1. Er(OH)₃ (erbium hydroxide) (No. 176), (101̄0)-oriented surface, terminated by O over 2 H: r2SCAN meta-GGA (remark: 4f levels left out) mean of the two principal surface stresses (tension positive) 0.7 N/m
2. Sr₅Ta₄O₁₅ (strontium tantalum oxide) (No. 165), (0001)-oriented surface, terminated by Sr over 3 O: r2SCAN meta-GGA mean of the two principal surface stresses (tension positive) -0.8 N/m